r2SCAN gives Mn$_{2}$Ir$_{5}$AlB$_{2}$ in P4/mbm, no. 127 a volume per atom of 12.7 Å^3/atom.
a dielectric-dependent hybrid with spin–orbit coupling predicts that the SrSn0.75Zr0.25O3/LaSc0.75Ga0.25O3 heterojunction, (001) orientation, at the in-plane lattice constant of LaSc0.75Ga0.25O3 has a VBO (SrSn0.75Zr0.25O3 relative to LaSc0.75Ga0.25O3) of -0.611 eV, a calculated energy gap of SrSn0.75Zr0.25O3 of 5.505 eV and a calculated energy gap of LaSc0.75Ga0.25O3 of 6.390 eV.
r2SCAN predicts that SrPdAl$_{9}$ in P6$_{3}$/mmc, no. 194 has a density of states at the Fermi level of 0.28 per eV per atom.
r²SCAN+rVV10 gives amorphous 67.5SiO$_{2}$–25.2Al$_{2}$O$_{3}$–7.3P$_{2}$O$_{5}$ (mol%) (remark: a learned potential made the glass) a mean Born effective charge (BEC) on aluminum atoms of 2.75 e, a mean Born effective charge (BEC) on oxygen atoms of -1.65 e, a mean Born effective charge (BEC) on phosphorus atoms of 3.55 e and a mean Born effective charge (BEC) on silicon atoms of 3.19 e.
HSE06 gives interstitial H in barium disulfide in C2/c, no. 15 (remark: further charges may be stable) a trap level E$_{t}$ − E$_{v}$ (+1/-1) of 1.53 eV and a trap depth E$_{c}$ − E$_{t}$ (+1/-1) of 1.18 eV.
r²SCAN+rVV10 with HSE06 band edges gives monolayer phosphorene on Au(111) (remark: this method failed a lab check: a barrier's change between two contacts, against spectra) a φ$_{Bn}$ of 0.592 eV and a φ$_{Bp}$ of 0.926 eV.
r2SCAN predicts that Zr3Ru4In in R-3m has an average volume of zirconium atoms by Bader partitioning of 12.8 Å^3, an average volume of ruthenium atoms by Bader partitioning of 20.4 Å^3 and an average volume of indium atoms by Bader partitioning of 16.2 Å^3.
PBEsol+DMFT predicts that CuMnGaS$_{3}$ in P1, no. 1 has a largest persistent d-electron local moment in the paramagnet of 4.698 μ_B and a maximum short-time (τ = 0) d-shell moment of 4.731 μ_B.